With DFT (r2SCAN), we obtain for cubic Laves phase YIr2 a unit-cell volume (Z = 8) of 430.1 Å³.
With DFT (PBE), we obtain for hcp Ni (P63/mmc) a unit-cell volume (2 atoms) of 21.81 Å³ and a volume per atom of 10.90 Å³.
Calculations on trigonal Ba3SrRh2O8 (#164) with DFT (r2SCAN) yield a unit-cell volume of 241.4 Å³ and a number of formula units Z of 1.
With LAK, we obtain for monoclinic Ni3Sn4 (#12) a unit-cell volume of 263.3 Å³ and a number of formula units Z of 2.
Calculations on tetragonal Ba2HfZrO6 (#123) with PET-OMat-S (machine-learned potential) yield a unit-cell volume (10 atoms) of 150.1 Å³.
Calculations on monoclinic TlCoO2(OH)2 (#7) with r2SCAN+rVV10 yield a unit-cell volume of 155.4 Å³ and a number of atoms in the cell of 16.
Calculations on Cs2BaPuO6 (Fm-3m) with DFT (r2SCAN) yield a unit-cell volume of 788.4 Å³ and a number of atoms in the cell of 40.
Calculations on Al2GeBr8 (C2/m) with r2SCAN+rVV10 yield a unit-cell volume of 698.9 Å³ and a number of formula units Z of 2.